Compound; Space group; Functional; Remark; Alloy formation enthalpy from the R-3c parent compounds CaCO3 and SrCO3 [meV atom⁻¹]
SrCaC2O6; No. 148; DFT-PBEsol; doubtful: the cell and its end members may not have kept one structure; -3.244